Simulation summary

HSE06 + SOC gives CaZnSbF in P4/nmm a undoped Seebeck coefficient (a, 600 K) of -188 μV/K and a undoped Seebeck coefficient (a, 900 K) of -96 μV/K. r2SCAN + SOC predicts that minium (O4Pb3) has a undoped Seebeck coefficient (a, 900 K) of -608 μV/K and a undoped Seebeck coefficient (c, 900 K) of -511 μV/K. HSE06 + SOC predicts that chalcopyrite CdSnAs2 in I-42d has a undoped Seebeck coefficient (300 K) of -350 μV/K, a undoped Seebeck coefficient (600 K) of -181 μV/K and a undoped Seebeck coefficient (900 K) of -125 μV/K. r2SCAN + SOC predicts that LiP5 in Pna2_1 has a undoped Seebeck coefficient (b, 900 K) of 113 μV/K and a undoped Seebeck coefficient (c, 900 K) of -583 μV/K.